Computed values

GW (G0W0@r²SCAN) run on MgB₂C₂ (Cmce) finished: theoretical VBM–CBM gap = 2.02 eV